crystal	symmetry	functional	remark	result
Zn2HfGeO6	#14	HSE06 hybrid DFT	-	unit cell volume 502.0 Å³; number of formula units Z 4
ZrTiVN3 (zirconium titanium vanadium nitride)	#156	DFT (PBEsol)	-	unit cell volume (Z = 1) 58.92 Å³
KInSe2 (potassium indium selenide)	#15	HSE06+D3	it relaxed far from the starting structure	unit cell volume (64 atoms) 1898 Å³
intermetallic Ta2CrRu	#225	DFT-LDA	-	unit cell volume 232.6 Å³; number of formula units Z 4
Sr2Ca2Bi2S	I4/mmm	r2SCAN-L	-	unit cell volume (Z = 2) 472.3 Å³
intermetallic Pd2CuAl	#47	PET-OMAD-S (machine-learned potential)	doubtful: it relaxed to a cell whose proportions differ from the given one's by over 8%	unit cell volume 53.64 Å³; number of formula units Z 1
intermetallic Li8CdGa2	#166	r2SCAN meta-GGA	-	unit cell volume (hexagonal axes) 546.8 Å³; number of atoms in the cell 33; volume per atom 16.57 Å³
Ga3WN5 (gallium tungsten nitride)	#4	r2SCAN meta-GGA	-	unit cell volume (36 atoms) 469.1 Å³
Ho3Ni2Sn3	Cmcm	r2SCAN meta-GGA	-	unit cell volume 692.5 Å³; number of atoms in the cell 32; volume per atom 21.64 Å³
In2AlN3 (indium aluminum nitride)	#156	DFT (PBEsol)	-	unit cell volume 164.6 Å³; number of atoms in the cell 12
Ba4CaSn5O15 (barium calcium tin oxide)	#123	MACE-MPA-0 (machine-learned potential)	-	unit cell volume (25 atoms) 360.1 Å³
Rb2Cs2PBr	#166	DFT-LDA	-	unit cell volume (hexagonal axes) 801.1 Å³; number of atoms in the cell 18
S-MgCuAl2	-	r2SCAN meta-GGA	-	unit cell volume (16 atoms) 259.5 Å³; volume per atom 16.22 Å³
Ba2MgH6	P-3m1	r2SCAN+rVV10	-	unit cell volume 124.9 Å³; number of formula units Z 1; volume per atom 13.88 Å³
NaLi2PuCl8 (sodium lithium plutonium chloride)	#2	r2SCAN+rVV10	-	unit cell volume 302.8 Å³; number of atoms in the cell 12
TiSO4	#111	r2SCAN+U+rVV10	-	unit cell volume 713.3 Å³; number of atoms in the cell 48